First-principles data

formula; space group; case; method; remark; result
CaLa2Ga6; P6/mmm; (11-21) surface; the study of adsorption in HSE06+D4 (starting from r2SCAN's structures); -; E_ads(O) from HSE06+D4 -1.71 eV
Y2W2O7(TeO3)2; P-1; -; r2SCAN; -; "energy above hull (E_hull) 0.0 meV/atom; E_coh per atom 5.87 eV per atom; density ρ 6.64 g/cm³; ΔHf (incl. SOC) -2.408 eV per atom"
amorphous LaAlO3; -; Te on Al's site, mean over sites, Fermi level at the valence band's top, against trigonal Te and fcc Al; r2SCAN; "the same calculation in HSE06 failed its lab check; a learned potential made the glass"; "formation energy in charge state +3 2.93 eV; formation energy in charge state +2 4.22 eV; formation energy in charge state +1 4.56 eV; formation energy in charge state 0 7.35 eV"
Mg2ZnN2; I4/mmm; pressurized to 4 GPa; r2SCAN; -; "κl,avg (300 K) 22.89 W/(m·K); κ_lat ⊥ c at room temperature 21.61 W/(m·K); lattice thermal conductivity κL along c at room temperature 25.45 W/(m·K); mean phonon thermal conductivity κph at room temperature, excluding phonon-isotope scattering 24.73 W/(m·K)"